Simulation summary

According to DFT-r2SCAN, ScSeH (space group P-6m2) has a unit cell volume (3 atoms) of 41.88 Å³. According to DFT-PBEsol, InAlO3 (space group R3) has a unit cell volume (hexagonal axes) of 337.4 Å³ and a number of atoms in the cell of 30. At the DFT-HSE06 level, Cs2InH5 (space group P4/mmm) shows a unit cell volume of 178.2 Å³ and a number of atoms in the cell of 8. At the r²SCAN+rVV10 level, TaSe2 (space group P63/mmc) shows a unit cell volume of 134.4 Å³ and a number of formula units Z of 2. At the DFT-r2SCAN level, Li2MgS2 (space group Pmn21) shows a unit cell volume of 369.2 Å³ and a number of atoms in the cell of 20. According to DFT-r2SCAN, Ti2PSe2 (space group P-3m1) has a unit cell volume (5 atoms) of 100.5 Å³. According to HSE06+D3, GeS (space group P63mc) has a unit cell volume (Z = 2) of 104.9 Å³. At the DFT-r2SCAN level, Cs2CaVF6 (space group Fm-3m) shows a unit cell volume of 674.8 Å³ and a number of formula units Z of 4. According to r²SCAN+D3(BJ), ullmannite-type IrBiS has a unit cell volume of 233.1 Å³ and a number of atoms in the cell of 12. At the PET-OMat-S (machine-learned potential) level, ordered Cd0.5Zn0.5F2 (space group I41/a) shows a unit cell volume of 316.5 Å³ and a number of atoms in the cell of 24. At the DFT-PBEsol level, CoNi2Rh3Al6 (space group Pm) shows a unit cell volume (12 atoms) of 149.1 Å³ and a volume per atom of 12.42 Å³. According to DFT-PBEsol, Ni3CdInS2 (space group R-3m) has a unit cell volume (hexagonal axes) of 328.2 Å³ and a number of atoms in the cell of 21. According to PBE+D3(BJ), NaAg3I4 (space group P-43m) has a unit cell volume (8 atoms) of 290.7 Å³. At the DFT-r2SCAN level, MgZnSe2 (space group I-42d) shows a unit cell volume of 391.8 Å³ and a number of formula units Z of 4. According to PET-OMat-S (machine-learned potential), Cr3W6Mo2 (space group C2/m) has a unit cell volume (Z = 2) of 329.8 Å³. According to DFT-r2SCAN, Re2Os2Ir (space group Cmcm) has a unit cell volume of 285.0 Å³ and a number of formula units Z of 4. At the r²SCAN+U level, KMnO2 (space group Pna21) shows a unit cell volume (Z = 4) of 243.5 Å³. According to DFT-r2SCAN, Mg3SSe2 (space group P-3m1) has a unit cell volume (Z = 1) of 116.4 Å³ and a volume per atom of 19.41 Å³. At the DFT-PBEsol level, IrCu5 (space group C2/m) shows a unit cell volume (Z = 2) of 143.0 Å³. At the PET-OMat-S (machine-learned potential) level, FeVO4 (space group Cmmm) shows a unit cell volume (Z = 2) of 125.9 Å³ and a volume per atom of 10.49 Å³. At the DFT-PBEsol level, Cr2GaC MAX phase (space group P63/mmc) shows a unit cell volume (8 atoms) of 86.08 Å³. At the PET-MAD-S 1.6 (machine-learned potential) level, SiIn (space group Pm-3m) shows a unit cell volume of 41.37 Å³ and a number of atoms in the cell of 2. At the DFT-r2SCAN level, Ba2O(OH)2 (space group C2/m) shows a unit cell volume of 214.6 Å³, a number of atoms in the cell of 14 and a volume per atom of 15.33 Å³. At the MACE-MPA-0 (machine-learned potential) level, Eu2SnTiO6 (space group P4/mmm) shows a unit cell volume of 130.5 Å³ and a number of formula units Z of 1. At the optB88-vdW level, KAuO2 (space group Cmcm) shows a unit cell volume (16 atoms) of 306.0 Å³. According to DFT-r2SCAN, Sr2SiO4 (space group P21/m) has a unit cell volume of 207.3 Å³ and a number of atoms in the cell of 14. According to DFT-HSE06, Li3ClF6 (space group C2/m) has a unit cell volume of 214.0 Å³, a number of formula units Z of 2 and a volume per atom of 10.70 Å³. According to DFT-r2SCAN, Ba4PrMn3O12 (space group R-3m) has a unit cell volume (hexagonal axes) of 862.8 Å³ and a number of formula units Z of 3. According to DFT-r2SCAN, Y4Mg3Co2 (space group P2/m) has a unit cell volume of 218.5 Å³ and a number of formula units Z of 1. At the AM05 level, ordered AlAs0.75Sb0.25 (space group P3m1) shows a unit cell volume (8 atoms) of 195.9 Å³. According to DFT-r2SCAN, HfTi3O8 (space group C222) has a unit cell volume of 289.2 Å³, a number of formula units Z of 2 and a volume per atom of 12.05 Å³. According to r²SCAN+rVV10, In7AsP6 (space group Cmc21) has a unit cell volume (Z = 4) of 1446 Å³.